Computed values

Mg2SrO3 (space group Immm) was studied in DFT-r2SCAN, where its vibrational frequency with the highest IR intensity equals 444 cm⁻¹, its integrated IR intensity (strongest peak) equals 806 km/mol, its infrared intensity sum equals 3402 km/mol and its ω_LO,max equals 679 cm⁻¹.
MnOHBr (space group P63mc) was studied in r2SCAN+U+rVV10, where its electric field gradient V_zz at Mn equals 4.10 ×10²¹ V/m², its Mn quadrupolar asymmetry parameter η_Q equals 0.00, its absolute value of eQV_zz/h at the manganese nucleus equals 32.7 MHz, its position of the highest-frequency peak in the manganese NQR spectrum equals 9.82 MHz, its electric field gradient V_zz at O equals 9.62 ×10²¹ V/m² and its O quadrupolar asymmetry parameter η_Q equals 0.00.
Within DFT-HSE06, NiPrO3 perovskite (space group Pnma) (remark: 4f moments left out) is found to have a magnitude of the largest Ni magnetic moment within atomic spheres of 1.19 μB.
Within DFT-r2SCAN, LiEu4C3N6I3 (space group P63/mmc) is found to have an electric field gradient V_zz at Li of 0.008 ×10²¹ V/m², a Li quadrupolar asymmetry parameter η_Q of 0.00, an absolute value of eQV_zz/h at the lithium nucleus of 0.0080 MHz, a position of the highest-frequency peak in the lithium NQR spectrum of 0.004 MHz, an electric field gradient V_zz at C of -3.99 ×10²¹ V/m² and a C quadrupolar asymmetry parameter η_Q of 0.02.
Within DFT-r2SCAN, Pb6GeO8 (space group F-43m) is found to have a D_calc of 7.58 g/cc, an E_hull (compound itself excluded from the hull) of 8 meV per atom and a cohesive energy E_c of 4.28 eV atom⁻¹.
Within DFT-r2SCAN, Zn16IrZr2 (space group R3m) is found to have a ρλ along the worst axis of 39.0 ×10⁻¹⁶ Ω m².
Within r2SCAN+SOC, conduction-band electrons in SnPtS4 (space group P2/m) (remark: The undoped crystal's own electrons and holes change the coefficient by 10 μV/K or more up to 10¹⁸ per cm³ at 900 K, and the second set's often at heavier doping and lower temperature too. Those values hang on the gap, and on giving electrons and holes the same relaxation time. r2SCAN usually makes a gap too narrow. HSE06 gives these bands a gap of 1.82 eV) is found to have a Seebeck coefficient at 600 K and a carrier concentration of 1e+18 cm⁻³ of -680 μV K⁻¹, a Seebeck coefficient at 600 K and a carrier concentration of 1e+19 cm⁻³ of -482 μV K⁻¹, a Seebeck coefficient at 600 K and a carrier concentration of 1e+20 cm⁻³ of -291 μV K⁻¹ and a Seebeck coefficient at 600 K and a carrier concentration of 1e+21 cm⁻³ of -133 μV K⁻¹.
Within r2SCAN+U, the (210) surface of K2NaMoF6 (space group Fm-3m) (ending in half a plane of K2F2 over NaMoF4) is found to have an on-site magnetic moment μ of the outermost Mo atoms of 1.61 μB.
Ba2NCl (space group R-3m) was studied in r2SCAN+SOC (remark: The undoped crystal's own electrons and holes change the coefficient by 10 μV/K or more up to 10¹⁸ per cm³ at 900 K, and the second set's often at heavier doping and lower temperature too. Those values hang on the gap, and on giving electrons and holes the same relaxation time. r2SCAN usually makes a gap too narrow. HSE06 gives these bands a gap of 1.88 eV), where its intrinsic a-axis conductivity per unit relaxation time (σ_a/τ) at T = 600 K equals 0.00019 ×10¹⁸ per Ω m s, its intrinsic a-axis conductivity per unit relaxation time (σ_a/τ) at T = 900 K equals 0.017 ×10¹⁸ per Ω m s, its intrinsic electrical conductivity in the c direction divided by the relaxation time at 600 K equals 0.00015 ×10¹⁸ per Ω m s and its intrinsic electrical conductivity in the c direction divided by the relaxation time at 900 K equals 0.013 ×10¹⁸ per Ω m s.
InScTe3 (space group Cmc21) was studied in r2SCAN+rVV10, where its pressure dependence ∂ν_i/∂P of the highest-frequency vibration equals 7.1 cm-1/GPa, its Grüneisen constant of the highest-frequency vibration equals 0.75, its min. Grüneisen γ (modes ≥ 50 cm-1) equals 0.3 and its volumetric elastic modulus equals 25 GPa.
In2Ba3P4 (space group Pnnm) (at 300 K) was studied in r2SCAN+rVV10, where its Λ_median of heat-carrying phonons equals 42 nm, its median speed of heat-carrying phonons equals 2.0 km/s and its median phonon lifetime (heat-carrying modes) equals 21 ps.
Within DD-r2SCANH, ZnHgCd2S4 (space group P-4m2) (on the lattice of Cd2HgZnSe4) is found to have a calculated band gap of 1.69 eV.
wurtz-kesterite ZnCu2SiS4 was studied in DFT-r2SCAN, where its slope of the VB edge energy vs. temperature at T = 300 K in a fixed cell equals 0.04 meV/K, its zero-point renormalization of the valence band maximum at fixed lattice parameters equals 34 meV and its phonon-induced shift of the valence band top at T = 300 K in a fixed cell equals 36 meV.
C6H10CuN8O6 (space group P-1) was studied in r2SCAN+rVV10, where its E_hull equals 8 meV per atom, its cohesive energy E_c equals 4.79 eV atom⁻¹ and its D_calc equals 2.12 g/cc.
Hf4InAlC2 (space group P-3m1) was studied in DFT-r2SCAN, where its DOS(E_F) equals 0.26 per eV per atom.
The point defect Sn_In in GaInAg2Te4 (space group I-4) was studied in r2SCAN+rVV10 with HSE06 band edges, where its ZPL for capture of a valence-band hole (initial charge state 0) equals 0.82 eV, its relaxation energy E_rel (hole capture, initial charge 0) equals 0.18 eV, its mean energy of the phonons coupled to hole capture by a centre of charge 0 equals 16 meV, its lower bound on the Huang–Rhys factor S for hole capture in charge state 0 equals 11.6, its classical NMP hole-capture barrier (initial charge state 0) equals 0.55 eV and its peak emission energy E_em for hole capture at charge 0 (if radiative) equals 0.63 eV.
Cu2CeCs3Cl9 (space group P-3m1) was studied in r2SCAN+rVV10, where its local magnetic moment on Ce equals 0.82 μB and its local magnetic moment on Cu equals 0.29 μB.
Within DFT-r2SCAN, InZn2Rh4Fe (space group P4/mmm) is found to have a reflectance (λ = 450 nm) of 58 %, a reflectance (λ = 550 nm) of 57 %, a reflectance (λ = 633 nm) of 56 % and a reflectance (λ = 650 nm) of 56 %.
Electrons in Mg3CdSe4 (space group P-43m) was studied in r2SCAN+SOC, where its Seebeck coefficient at 300 K and a carrier concentration of 1e+18 cm⁻³ equals -287 μV K⁻¹, its Seebeck coefficient at 300 K and a carrier concentration of 1e+19 cm⁻³ equals -116 μV K⁻¹ and its Seebeck coefficient at 300 K and a carrier concentration of 1e+20 cm⁻³ equals -30 μV K⁻¹.
InB3P3As (space group P3m1) was studied in DFT-r2SCAN, where its softest optical mode frequency at q = 0 (negative if unstable) equals 36.99 cm⁻¹.
Al2Pd8Nb (space group C2/m) was studied in DFT-r2SCAN, where its elastic stiffness constant C46 equals 15.0 GPa.
CaSO4 (space group Pmn21) was studied in DFT-r2SCAN, where its distance between the nearest sulfur and oxygen atoms equals 1.47 Å and its distance between the nearest calcium and oxygen atoms equals 2.29 Å.
Within r2SCAN+rVV10, a film of TiN(001) on YF3(010) (β-YF3 structure) (remark: this method failed a lab check: a work of adhesion's change between two substrates) is found to have an interface separation energy of 0.460 J/m2, a work of adhesion (lesser of the work of separation and twice the metal surface energy) of 0.464 J/m2 and a contact angle θ of 138 deg.
Within r2SCAN+SOC, Rb2YBiSe4 (space group P2/m) is found to have a valence-band spin splitting Δ_v of 0.00 meV, a k-linear spin-splitting coefficient of the valence band of 0.00 eV Å, a spin-splitting energy ΔE (CB) of 0.00 meV and a spin-splitting coefficient α_CB of 0.00 eV Å.